Li2US3 (space group C2/m); r²SCAN; cell volume (24 atoms) 482.9 Å³
In2NP (space group P-3m1); rev-vdW-DF2; cell volume (4 atoms) 67.98 Å³; volume per atom 17.00 Å³
CaPd4Al (space group P6/mmm); r²SCAN; cell volume 316.3 Å³; number of formula units Z 3
ZnFeSn2O6 (space group P1); r2SCAN+U; cell volume (10 atoms) 115.9 Å³
Mg2SiS4 (space group Fd-3m); optB88-vdW; cell volume (Z = 8) 1081 Å³
Cu3AsSe4 (space group P-43m); PBEsol; cell volume (8 atoms) 168.0 Å³
IrCu3Al2 (space group Cmmm); vdW-DF3-opt2; cell volume 155.5 Å³; number of formula units Z 2; volume per atom 12.96 Å³
ordered Co2Hf0.5Zr0.5Si2 (space group Cmmm); MACE-MPA-0 (machine-learned potential); cell volume (20 atoms) 270.6 Å³; volume per atom 13.53 Å³
BaAg2SiTe4 (space group I-42m); r2SCAN+rVV10; cell volume 503.5 Å³; number of atoms in the cell 16; volume per atom 31.47 Å³
Mo3InSe3 (space group P6_3/m); MACE-MPA-0 (machine-learned potential); cell volume (14 atoms) 321.9 Å³
Sc3ZrP4 (space group Pm-3m); r2SCAN+rVV10; cell volume (8 atoms) 148.2 Å³
Ag2TeF6 (space group P-31m); AM05; cell volume 147.1 Å³; number of atoms in the cell 9
Ba2Sn (space group Pnma); r2SCAN+rVV10; cell volume 518.8 Å³; number of formula units Z 4
YGaO3 (space group R-3c); HSE06; cell volume (hexagonal axes, Z = 6) 328.0 Å³; volume per atom 10.93 Å³
La2Bi2O4SeS (space group Pm); MACE-MPA-0 (machine-learned potential); cell volume 210.6 Å³; number of formula units Z 1
half-Heusler ScAuSn (space group F-43m); r²SCAN; cell volume 270.2 Å³; number of formula units Z 4